Simulation summary

At the r2SCAN+D3(BJ)-ATM level, ReTi3S5Se3 [P3m1] shows a unit cell volume of 241.4 Å³, a number of atoms in the cell of 12 and a volume per atom of 20.11 Å³.
According to PBEsol, Ca2LuAu7P3 [I-4m2] has a unit cell volume (Z = 2) of 501.0 Å³ and a volume per atom of 19.27 Å³.
At the r2SCAN+rVV10 level, C11H12N2O2 [P-1] shows a unit cell volume of 464.4 Å³ and a number of atoms in the cell of 54.
At the PBEsol level, Ir7Sb [Fm-3m] shows a unit cell volume (32 atoms) of 470.6 Å³.
According to rVV10, Mo2WNb2S10 [Cm] has a unit cell volume (30 atoms) of 569.6 Å³.
According to r2SCAN, CaPdScO4 [C2/c] has a unit cell volume of 353.4 Å³, a number of formula units Z of 4 and a volume per atom of 12.62 Å³.
At the r2SCAN+D3(BJ) level, Sn2S3Se [Cm] shows a unit cell volume of 286.1 Å³ and a number of formula units Z of 2.
At the MACE-MPA-0 (machine-learned potential) level, Mg8TaNb3O18 [P3] shows a unit cell volume (30 atoms) of 337.7 Å³ and a volume per atom of 11.26 Å³.